Calculated properties

calcite-type FeBO3 (R-3c, no. 167); DFT-PBE; ω_max(Γ) with LO-TO splitting 1246 cm-1
BiMnO3 (C2/c); BEEF-vdW (remark: the same as without the splitting, since it is a metal in BEEF-vdW); ω_max(Γ) with LO-TO splitting 503 cm-1